Computed values

When Sr2CuSi (space group R3m, rhombohedral) is calculated with DFT-r2SCAN, the shear modulus is 12 GPa and the Young's modulus E is 32 GPa.
We ran DFT-r2SCAN on CaPd4P2 (space group P42/mnm, tetragonal) and found that its spectral width of the hyperbolic regime is 0.00 eV and its average interband ε₂ between 800 and 2500 nm is 45.
We ran DFT-r2SCAN on La6Mg5Ag (space group Cmmm, orthorhombic) and found that its V_zz at the Ag nucleus is 1.67 ×10²¹ V/m² and its η_Q(Ag) is 0.06.
When a H interstitial complexed with a Ga atom occupying a Sn lattice site (H_{i}–Ga_{Sn}) in rutile SnO2 (space group P42/mnm, tetragonal) is calculated with PBE0, the trap level E_t − E_v (+1/0) is 0.66 eV.
In experiments on Ni2NbGa (Fm-3m), the Debye temperature is 240 K (Heusler). We ran DFT-r2SCAN on Heusler Ni2NbGa (space group Fm-3m) (remark: metallic, and in good metals electrons carry most of the heat) and found that its K/μ is 4.15, its longitudinal sound velocity is 5.49 km s⁻¹, its speed of sound (transverse waves) is 2.34 km s⁻¹, its mean sound speed is 2.65 km s⁻¹, its θ_Debye is 335 K and its minimum lattice thermal conductivity κ_min is 1.0 W/mK.
We ran r2SCAN+U on Ni11NbO8(BO3)4 (space group Pmc21, orthorhombic) and found that its shear modulus is 79 GPa and its Young's modulus E is 206 GPa.
When ordered Cd0.25Hg0.25Zn0.5Se (space group R3m, rhombohedral) is calculated with HISS, the calculated bandgap is 1.4 eV.
When amorphous zirconium barium oxide (Ba/(Zr+Ba) = 0.4) is calculated with r2SCAN+rVV10 (remark: a learned potential made the glass; this method failed its lab check; its conductivities tend to be low), the Allen–Feldman thermal conductivity κ_AF at T = 100 K is 0.360 W/mK, the Allen–Feldman thermal conductivity κ_AF at T = 150 K is 0.474 W/mK, the Allen–Feldman thermal conductivity κ_AF at T = 200 K is 0.554 W/mK, the Allen–Feldman thermal conductivity κ_AF at T = 250 K is 0.609 W/mK, the Allen–Feldman thermal conductivity κ_AF at T = 400 K is 0.692 W/mK and the Allen–Feldman thermal conductivity κ_AF at T = 500 K is 0.717 W/mK.
We ran DFT-PBEsol on LuBiO4 (space group C2/c, monoclinic) and found that its average volume per atom is 13 Å³ per atom.
When Sr2Bi2O2Se3 (space group C2/m) is calculated with DFT-r2SCAN, the shear modulus is 21.6 GPa, the Young's modulus E is 55.4 GPa, the Poisson's ratio is 0.29, the ρ is 6.42 g/cm3, the modulus of hydrostatic compression is 41.7 GPa and the universal elastic anisotropy (A_U) is 0.70.
When Cd4SnTe5 (space group R-3m) is calculated with DFT-r2SCAN, the lowest optical-branch frequency at the BZ center (negative for an imaginary mode) is 28.09 cm-1.
We ran DFT-HSE06 on Cs2Mn3Cl8 (space group C2/m, monoclinic) and found that its calculated bandgap is 4.9 eV.
We ran HSE06+BSE on GaSBr (space group Amm2, orthorhombic) and found that its electron–hole binding energy of the lowest direct excitonic state is 0.528 eV, its lowest bright exciton energy is 2.925 eV and its RI at 589 nm (incl. excitons) is 2.221.
When CrMo2Te4Se2 (space group R3m, rhombohedral) is calculated with DFT-HSE06, the calculated bandgap is 0.0 eV.
We ran r2SCAN+rVV10 with HSE06 band edges on a Mg atom occupying an In lattice site (MgIn) in AgIn2SbTe2 (space group Cmc21, orthorhombic) and found that its acceptor ionization energy (0/−1) is 0.07 eV and its trap depth E_c − E_t (0/−1) is 0.40 eV.
We ran DFT-r2SCAN on CsRb2HgH5 (space group I4/mcm) and found that its enthalpy of formation is -0.2 eV/atom.
When BaAuIn2Al (space group I4mm, tetragonal) is calculated with DFT-r2SCAN, the 11 component of the elastic stiffness tensor in Voigt notation is 93.0 GPa, the 12 component of the elastic stiffness tensor in Voigt notation is 25.8 GPa, the 13 component of the elastic stiffness tensor in Voigt notation is 46.2 GPa, the 33 component of the elastic stiffness tensor in Voigt notation is 88.4 GPa, the 44 component of the elastic stiffness tensor in Voigt notation is 36.9 GPa and the 66 component of the elastic stiffness tensor in Voigt notation is 29.2 GPa.
When Nb12RhSn3 (space group Pmmm, orthorhombic) is calculated with DFT-r2SCAN, the DOS(E_F) is 0.86 per eV per atom.
We ran r2SCAN with spin–orbit coupling on RbBa4Sb3O (space group I4/mcm, tetragonal) (remark: The undoped crystal's own electrons and holes change the coefficient by 10 μV/K or more up to 10¹⁸ per cm³ at 900 K, and the second set's often at heavier doping and lower temperature too. Those values hang on the gap, and on giving electrons and holes the same relaxation time. r2SCAN usually makes a gap too narrow. HSE06 gives these bands a gap of 1.51 eV) and found that its σ/τ at zero doping and T = 600 K is 0.00026 ×10¹⁸ per Ω m s and its σ/τ at zero doping and T = 900 K is 0.017 ×10¹⁸ per Ω m s.
We ran AM05 on NaSiH (space group P21/m) and found that its enthalpy of formation is 0.0 eV/atom.
We ran PET-OMat-S+D3(BJ) (machine-learned potential) on Ba2CaGa2P4 (space group C2/m) and found that its polycrystalline shear modulus in the Voigt-Reuss-Hill approximation is 28.75 GPa, its aggregate Young's modulus Y (VRH) is 72.17 GPa, its highest Γ-point phonon frequency of the simulation cell is 340.6 cm-1, its ν_VRH is 0.255, its isotropic aggregate V_P is 4.469 km s⁻¹ and its polycrystalline transverse sound velocity is 2.562 km s⁻¹.
When CaAgCdSi2 (space group I-4m2, tetragonal) is calculated with DFT-HSE06 (remark: without LO-TO splitting), the highest-frequency Γ mode without LO–TO splitting is 472 cm-1.
We ran DFT (LDA) on ordered Tl2S0.5Se0.5 (space group C2/m, monoclinic) (-2.4% biaxial strain in the (010) plane) and found that its mean density of states in a window of roughly ±0.2 eV centred on E_F is 0.102 states/eV per atom.
We ran DFT-r2SCAN on La4COS2 (space group P2/m) and found that its shortest La–C distance is 2.65 Å, its shortest La–O distance is 2.68 Å and its shortest La–S distance is 2.94 Å.
We ran r2SCAN+rVV10 on a CsCl-type YbIn(100)/β-NaN3(01-12) stack and found that its closest atomic contact across the interface is 2.19 Å and its interface dipole Δ is 0.949 eV.
We ran DFT-r2SCAN on Ti2CrIr (space group P4/mmm, tetragonal) and found that its optical reflectivity R at 450 nm is 54 %, its optical reflectivity R at 550 nm is 53 %, its optical reflectivity R at 633 nm is 55 % and its optical reflectivity R at 650 nm is 55 %.
We ran r2SCAN+rVV10 on a tetragonal Ti5Te4(110)/rhombohedral Ba2NF(10-14) stack and found that its closest atomic contact across the interface is 1.81 Å and its interface dipole Δ is 2.57 eV.
We ran r2SCAN-L on Cs4InF5 (space group I4, tetragonal) and found that its hole eff. mass (directional harmonic avg.) is 2.642 m_0.
We ran DFT-r2SCAN on BaCrSeO6 (space group C2) and found that its spacing between the uppermost valence band and the next one of like spin is 0.28 eV.
We ran r2SCAN with spin–orbit coupling on electrons in Hg5Te4Se (space group R3m) (remark: The undoped crystal's own electrons and holes change the coefficient by 10 μV/K or more up to 10¹⁹ per cm³ at 300 K, up to 10¹⁹ at 600 K and up to 10²⁰ at 900 K, and the second set's often at heavier doping and lower temperature too. Those values hang on the overlap, and on giving electrons and holes the same relaxation time. r2SCAN can close a real gap. HSE06 gives these bands no gap) and found that its Seebeck coefficient S at T = 900 K and doping concentration 1e+18 cm⁻³ is -22 uV/K, its Seebeck coefficient S at T = 900 K and doping concentration 1e+19 cm⁻³ is -39 uV/K and its Seebeck coefficient S at T = 900 K and doping concentration 1e+20 cm⁻³ is -90 uV/K.
We ran DFT-r2SCAN on SrAlB3O6F2 (space group P21/c) and found that its B_0 is 64 GPa.
When F on O's site in CaAlTaO5 (space group C2/c) (site 4e at 0 0.07 0.25) is calculated with r2SCAN with HSE06 band edges (remark: further charges may be stable), the 0–0 transition energy for hole capture starting from charge state 0 is 4.72 eV, the reorganisation energy λ for hole capture by a centre of charge 0 is 1.19 eV, the ⟨ħω⟩ (h⁺ capture, initial q = 0) is 80 meV, the classical NMP hole-capture barrier (initial charge state 0) is 2.63 eV, the emission peak energy for radiative hole capture in charge state 0 is 3.54 eV and the full width at half maximum of the emission band at room temperature for hole capture at charge 0 is 0.76 eV.